{"formula": "CaC2-type lutetium dicarbide", "xc": "r²SCAN", "L* value": 97, "redness (a*)": -4, "b* (CIELAB color)": 11, "CIE 1976 a,b chroma": 12}
{"formula": "BaLaAg2", "sg": "Pmn21", "xc": "r²SCAN", "L* value": 75, "redness (a*)": 1, "b* (CIELAB color)": 3, "CIE 1976 a,b chroma": 3}
{"formula": "LuScIn", "sg": "P63/mmc", "xc": "r²SCAN", "L* value": 76, "redness (a*)": 1, "b* (CIELAB color)": 7, "CIE 1976 a,b chroma": 7}
{"formula": "Sr2AgGa2", "sg": "Amm2, No. 38", "xc": "r²SCAN", "L* value": 74, "redness (a*)": 10, "b* (CIELAB color)": 3, "CIE 1976 a,b chroma": 10}
{"formula": "LaPd3Zn9", "sg": "C2/m, No. 12", "xc": "r²SCAN", "L* value": 83, "redness (a*)": 0.00, "b* (CIELAB color)": 6, "CIE 1976 a,b chroma": 6}
{"formula": "LaRu2GeN", "sg": "Cmcm", "xc": "r²SCAN", "L* value": 77, "redness (a*)": 1, "b* (CIELAB color)": -2, "CIE 1976 a,b chroma": 2}
{"formula": "tricopper antimonide (Cu3Sb)", "sg": "P63/mmc, No. 194", "xc": "r²SCAN", "L* value": 86, "redness (a*)": 0.00, "b* (CIELAB color)": 9, "CIE 1976 a,b chroma": 9}
{"formula": "YAu4Zn", "sg": "C2/m, No. 12", "xc": "r²SCAN", "L* value": 84, "redness (a*)": 0.00, "b* (CIELAB color)": 13, "CIE 1976 a,b chroma": 13}
{"formula": "LaSc3Ga4", "sg": "Pmma", "xc": "r²SCAN", "L* value": 80, "redness (a*)": 0.00, "b* (CIELAB color)": -1, "CIE 1976 a,b chroma": 1}
{"formula": "ordered Ba0.5Sr0.5PdP", "sg": "P-3m1, No. 164", "xc": "r²SCAN", "L* value": 70, "redness (a*)": 12, "b* (CIELAB color)": -4, "CIE 1976 a,b chroma": 12}
{"formula": "Ba3Bi2ZnO9", "sg": "P-3m1, No. 164", "xc": "r²SCAN", "L* value": 47, "redness (a*)": 0.00, "b* (CIELAB color)": 0.00, "CIE 1976 a,b chroma": 0.00}
{"formula": "Sr3Au3Zn8", "sg": "Immm, No. 71", "xc": "r²SCAN", "L* value": 84, "redness (a*)": 3, "b* (CIELAB color)": 1, "CIE 1976 a,b chroma": 3}
{"formula": "Zr2RhAl", "sg": "Amm2", "xc": "r²SCAN", "L* value": 80, "redness (a*)": 3, "b* (CIELAB color)": 5, "CIE 1976 a,b chroma": 6}
{"formula": "SrNi6Cu6", "sg": "Immm, No. 71", "xc": "r²SCAN", "L* value": 79, "redness (a*)": 0.00, "b* (CIELAB color)": 3, "CIE 1976 a,b chroma": 3}
{"formula": "La3Ni7Si4", "sg": "C2/m", "xc": "r²SCAN", "L* value": 78, "redness (a*)": 2, "b* (CIELAB color)": 6, "CIE 1976 a,b chroma": 6}
{"formula": "Ca3Cu6Sn5", "sg": "Immm, No. 71", "xc": "r²SCAN", "L* value": 79, "redness (a*)": -1, "b* (CIELAB color)": 2, "CIE 1976 a,b chroma": 2}